Computed values

crystal & functional & remark & 300 K thermopower [μV K⁻¹] \\
\hline
Ni69La25P6 metallic glass & r2SCAN meta-GGA & a learned potential made the glass; not converged & -3.2 \\
amorphous W48Zr38Al14 & r2SCAN meta-GGA & a learned potential made the glass; not converged & 2.5 \\
La50Ti50 metallic glass (at.%) & r2SCAN meta-GGA & a learned potential made the glass; the alloy has partly unmixed; not converged & 1.2 \\